Computed values

formula	space group	system	functional	remark	result
A15 Nb3Au	-	+1% biaxial strain in the (110) plane, other dimensions held	HSE06	-	lowest zone-center optical phonon frequency (negative if imaginary) 67.07 cm^-1
γ-TiCu	-	(001) facet	r²SCAN	-	surface energy 2.02 J/m²
Hg2CdTe2S	Cmc2_1, No. 36	p-type conduction	HSE06 + SOC	-	absolute Seebeck coefficient S(T = 900 K) at doping level N = 1e+18 cm⁻³ -134 μV K⁻¹; absolute Seebeck coefficient S(T = 900 K) at doping level N = 1e+19 cm⁻³ 382 μV K⁻¹; absolute Seebeck coefficient S(T = 900 K) at doping level N = 1e+20 cm⁻³ 250 μV K⁻¹; absolute Seebeck coefficient S(T = 900 K) at doping level N = 1e+21 cm⁻³ 92 μV K⁻¹
CaPd2PtB	P4/mmm, No. 123	-	r²SCAN	-	main component Vzz of the EFG tensor at Ca 1.74 ×10²¹ V/m²; asymmetry parameter η of the Ca EFG tensor 0.00; absolute value of the nuclear quadrupole coupling constant of calcium 1.72 MHz; maximum calcium nuclear quadrupole resonance (NQR) frequency 0.368 MHz; main component Vzz of the EFG tensor at Pd -5.93 ×10²¹ V/m²; asymmetry parameter η of the Pd EFG tensor 0.72
NbRhZn2	F-43m, No. 216	-	r²SCAN	-	11 component of the elastic stiffness tensor in Voigt notation 192 GPa; 12 component of the elastic stiffness tensor in Voigt notation 175 GPa; 44 component of the elastic stiffness tensor in Voigt notation 88.5 GPa
ramsdellite TiO2	Pnma, No. 62	at 300 K	r²SCAN	-	median group velocity vg of the heat carriers in the direction of maximum thermal conductivity 3.5 km/s; median lifetime of the phonons responsible for heat conduction along the easiest heat-flow direction 2.9 ps
Mg8Rh	I4/mmm	-	r²SCAN	-	CIE L* 90; CIELAB a* (+ red, − green) -1; b* value 0.00; CIE 1976 a,b chroma 1
Mn6Co5Ge	Pmmm, No. 47	-	r²SCAN	-	formation energy -0.19 eV atom⁻¹
MgZn4SeTe4	R3m, No. 160	-	GGA-PBEsol	-	formation energy -0.50 eV atom⁻¹
EuLu2O4	Pnma, No. 62	-	r²SCAN shifted to the HSE06 gap	-	refractive index at 589 nm for light polarized along a 2.12; index of refraction for b-polarized light (589 nm) 3.41; real part of the refractive index for E ∥ c at 589 nm 2.24
Cs3HF2	P-3m1, No. 164	-	r²SCAN+rVV10	-	main component Vzz of the EFG tensor at H 0.017 ×10²¹ V/m²; asymmetry parameter η of the H EFG tensor 0.00; absolute value of the nuclear quadrupole coupling constant of hydrogen 0.0012 MHz; maximum hydrogen nuclear quadrupole resonance (NQR) frequency 0.0009 MHz; main component Vzz of the EFG tensor at F -0.014 ×10²¹ V/m²; asymmetry parameter η of the F EFG tensor 0.00
Co2MnGe	Fm-3m, No. 225	-	r²SCAN+DMFT at 600 K with a fixed double counting	-	relative DMFT spectral weight of the magnetic ions at the poorer gap edge (taken as 0 for no gap or a gap set by a wide band) 0.00 %; average long-lived magnetic moment of the Mn atoms from DMFT 3.35 μ_B
NbGe	Immm, No. 71	-	r²SCAN	-	longest Ge bond length in the first coordination shell 2.716 angstrom
P63/mmc V2AlC(0001) on P63/mmc ScAl3C3(0001)	-	-	r²SCAN+rVV10 with HSE06 band edges	this method failed a lab check: a barrier's change between two metals on one substrate	barrier height ΦBn 0.94 eV; barrier height ΦBp -0.21 eV
La2Ni3AgGa4	P-4m2, No. 115	-	r²SCAN	-	unscreened free-carrier plasma energy ħω_p 4.18 eV; minimum principal-axis bare plasma energy ħω_p,min 3.13 eV; lowest plasmon energy 13.05 eV; −ε1/ε2 at 633 nm 0.48; solar absorptivity of the opaque material 37 %; T_vis of a 10 nm film 34 %
K2PbBr6	P2_1/c, No. 14	-	r²SCAN+rVV10	-	K 3p PDOS per atom integrated over occupied states 6.0; VBM-referenced center of mass of the occupied K 3p partial DOS -11.72 eV; Pb 6s PDOS per atom integrated over occupied states 1.4; VBM-referenced center of mass of the occupied Pb 6s partial DOS -7.47 eV; Pb 6p PDOS per atom integrated over occupied states 1.8; Br 4p PDOS per atom integrated over occupied states 5.4
AgCdAlTe3	Cm, No. 8	-	HSE06 + SOC	-	Seebeck coefficient along the maximum-conductivity direction at zero doping and T = 600 K -226 μV K⁻¹; Seebeck coefficient along the maximum-conductivity direction at zero doping and T = 900 K -183 μV K⁻¹; intrinsic Seebeck coefficient along the second most conductive axis at 600 K -694 μV K⁻¹; intrinsic Seebeck coefficient along the second most conductive axis at 900 K -429 μV K⁻¹; intrinsic Seebeck coefficient along the least conductive principal axis at 600 K -1059 μV K⁻¹; intrinsic Seebeck coefficient along the least conductive principal axis at 900 K -732 μV K⁻¹
BaYCuSe3	Cmcm, No. 63	Co_Cu center	r²SCAN+rVV10 with HSE06 band edges	further charges may be stable	N_unpaired (q = +1) 3; N_unpaired (q = 0) 2
CsSmO2	P6_3/mmc, No. 194	-	r²SCAN	-	upper limit of the phonon spectrum 482 cm^-1; maximum longitudinal phonon frequency at the Gamma point 462 cm^-1; average phonon frequency 216 cm^-1; Debye temperature θD from the average phonon frequency 414 K; maximum phonon gap width Δω_max 14 cm^-1; vibrational energy at 0 K 40.1 meV per atom
B6P	R-3m, No. 166	-	diffusion Monte Carlo on cohesion (with LDA's fixed nodes, against r²SCAN)	-	cohesive energy correction ΔE_coh from diffusion quantum Monte Carlo -0.16 eV atom⁻¹
CsTlPbBi2	I-4m2, No. 119	-	r²SCAN+rVV10	-	average interband contribution to Im(ε) in the 800–2500 nm range 18
LiNiH3	Pm-3m	(100) surface, ending in NiH2 over LiH	r²SCAN	-	WF 4.41 eV
C8H16LiNO	P-1, No. 2	-	r²SCAN+rVV10 shifted to the HSE06 gap	-	RI at 589 nm (vibration direction 29° from a) 1.59; principal refractive index at 589 nm (29° from b) 1.60; refractive index n for 589 nm light polarised at 37° to the c axis 1.78
CdZnTe2	Cm, No. 8	-	r²SCAN+rVV10	-	46 component of the elastic stiffness tensor in Voigt notation -1.2 GPa
Bi4In8Ga4O21	Cm, No. 8	-	r²SCAN	-	crystallographic density Dx 7.58 g/cm3; signed distance to the hull of all other phases (positive above) 85 meV per atom; atomisation energy per atom 4.35 eV atom⁻¹; density of states at the Fermi level 0.05 per eV per atom
AgInGeS4	I-4	electrons	r²SCAN + SOC	-	absolute Seebeck coefficient S(T = 900 K) at doping level N = 1e+18 cm⁻³ -474 μV K⁻¹; absolute Seebeck coefficient S(T = 900 K) at doping level N = 1e+19 cm⁻³ -280 μV K⁻¹; absolute Seebeck coefficient S(T = 900 K) at doping level N = 1e+20 cm⁻³ -116 μV K⁻¹
Cu2PdSn	Pmmn, No. 59	-	r²SCAN	-	Sn 5p PDOS per atom integrated over occupied states 3.1; DOS-weighted average of E − EF over occupied Sn 5p states -4.08 eV
α-Ga2O3 (0001) covered by ZrB12	-	-	r²SCAN with HSE06 band edges	this method failed its lab check	barrier height ΦBn 1.17 eV; barrier height ΦBp 3.46 eV
beta-Li3TaO4	-	F_O center, site 8f at 0.2 0.12 0.37	r²SCAN with HSE06 band edges	further charges may be stable	zero-phonon line energy E_ZPL for capture of a hole by the defect with charge 0 4.50 eV; structural relaxation energy after a defect of charge 0 captures a hole 1.36 eV; average phonon energy ⟨ħω⟩ for hole trapping at a defect of charge 0 68 meV; Huang–Rhys factor (lower bound) for hole capture in the 0 charge state 19.9; classical barrier for nonradiative hole capture in charge state 0 1.82 eV; emission maximum assuming radiative hole capture by a center of charge 0 3.14 eV
Cu2(PO4)F	C2/c, No. 15	(10-1) facet, O-terminated, with CuO beneath	r²SCAN	-	surface energy 0.58 J/m²
ScRhGe	Pnma, No. 62	-	r²SCAN	-	11 component of the elastic stiffness tensor in Voigt notation 210 GPa; 12 component of the elastic stiffness tensor in Voigt notation 81.4 GPa; 13 component of the elastic stiffness tensor in Voigt notation 103 GPa; 22 component of the elastic stiffness tensor in Voigt notation 235 GPa; 23 component of the elastic stiffness tensor in Voigt notation 142 GPa; 33 component of the elastic stiffness tensor in Voigt notation 239 GPa
KAgMnI4	I-4, No. 82	-	HSE06	-	calculated band gap Eg 3.61 eV